HgCrO4 (space group Cmcm) / r2SCAN+U / cell volume: 360.0 Å³ / number of atoms in the cell: 24
Ba₂Sr₂Zn (space group Fmmm) / SevenNet-l3i5 (machine-learned potential) / cell volume: 997.0 Å³ / number of atoms in the cell: 20
CsRb₂Ag₃P₂ (space group R3̄m) / r2SCAN+rVV10 / cell volume (hexagonal axes): 684.2 Å³ / number of atoms in the cell: 24
MnFe₂Ni₃ (space group P4/nmm) / PBEsol / cell volume (Z = 2): 128.7 Å³
ordered HgS₀.₅Se₀.₅ (space group P3m1) / rev-vdW-DF2 / cell volume (4 atoms): 114.4 Å³
Li₃PS₃O (space group Cm) / PBEsol / cell volume: 267.5 Å³ / number of formula units Z: 2
VZrTaO₆ (space group P4₂nm) / PET-OMat-S (machine-learned potential) / cell volume: 216.9 Å³ / number of atoms in the cell: 18 / volume per atom: 12.05 Å³
BaMnP2O7 (space group P21/c) / r2SCAN+U / cell volume: 619.5 Å³ / number of atoms in the cell: 44 / volume per atom: 14.08 Å³
Ag3Cu3Bi2 (space group Pmm2) / AM05 / cell volume (Z = 1): 146.0 Å³ / volume per atom: 18.25 Å³
CsMnBr₃ (space group P6₃/mmc) / HSE06 / cell volume (Z = 2): 346.0 Å³ / volume per atom: 34.60 Å³
Heusler ScAu₂In / r2SCAN / cell volume: 305.9 Å³ / number of formula units Z: 4
NaNbO3 (space group Pm-3m) / PBE / cell volume (5 atoms): 62.75 Å³
ZrIn2 (space group Fddd) / SCAN / cell volume: 545.9 Å³ / number of formula units Z: 8 / volume per atom: 22.75 Å³
orthorhombic OsB2 (space group Pmmn) / r2SCAN+rVV10 / cell volume: 54.60 Å³ / number of formula units Z: 2 / volume per atom: 9.100 Å³
ordered Sr₀.₅Ca₀.₅ (space group Pmmn) / r2SCAN / cell volume (4 atoms): 197.9 Å³ / volume per atom: 49.47 Å³
CoAuNi₂Si₄ (space group Pm) / GFN1-xTB (tight binding) (remark: doubtful: it relaxed to a cell whose proportions differ from the given one's by over 8%) / cell volume (Z = 1): 113.9 Å³ / volume per atom: 14.23 Å³